Computed values

Formula  Space group  Functional  ε_2^inter(3 eV)  ε_2^inter(5 eV)
Hf2Nb2Al3  P6/mmm  DFT (r2SCAN)  12  8.8
Sr2MgZn3Ga4  P-4m2  DFT (r2SCAN)  13  4.5